Calculated properties

* YPt₂Ag₃ (Imm2): HISS volume of the conventional unit cell 223.3 Å³, number of atoms in the cell 12
* FeAlSi (I4mm): r2SCAN meta-GGA volume of the conventional unit cell 72.48 Å³, number of formula units Z 2, volume per atom 12.08 Å³
* Sr₄Te₃S (Pm3̄m): DFT (PBEsol) volume of the conventional unit cell 271.3 Å³, number of formula units Z 1, volume per atom 33.92 Å³
* disodium acetylide (Na₂C₂) (Pnma): r2SCAN meta-GGA volume of the conventional unit cell (16 atoms) 260.8 Å³
* Fe₂Ni₆Au (C2/m): r2SCAN meta-GGA volume of the conventional unit cell 209.3 Å³, number of formula units Z 2
* cubic perovskite strontium ferrate(IV) (Pm3̄m): r2SCAN meta-GGA volume of the conventional unit cell (Z = 1) 56.15 Å³
* CaMn₂O₃ (Cmmm): MACE-MPA-0 (machine-learned potential) volume of the conventional unit cell 163.0 Å³, number of formula units Z 2
* marcasite-type osmium diphosphide (Pnnm): r2SCAN meta-GGA volume of the conventional unit cell 88.70 Å³, number of formula units Z 2
* lutetium orthoaluminate (LuAlO₃) (Imma): r2SCAN meta-GGA volume of the conventional unit cell 198.7 Å³, number of formula units Z 4
* Dy₂Ni₂₁B₆ (Fm3̄m): DFT (PBE) volume of the conventional unit cell 1209 Å³, number of formula units Z 4
* Ga₃As₂N₅ (I4̄m2): PET-OMat-S (machine-learned potential) volume of the conventional unit cell (20 atoms) 268.8 Å³
* ZnBeSe₂ (I4̄2d): r2SCAN meta-GGA volume of the conventional unit cell (16 atoms) 316.2 Å³